Compound  Space group  Method  Drude plasma frequency [eV]  √⟨v_F²⟩ [×10⁵ m/s]  ρ0λ product [×10⁻¹⁶ Ω m²]  Smallest intraband plasma frequency [eV]  Largest principal value of ωp [eV]  Resistivity–mean free path product along the best axis [×10⁻¹⁶ Ω m²]
rhombohedral Al6Ag12Mg  R-3  r2SCAN  5.49  8.94  15.3  5.24  5.96  13.0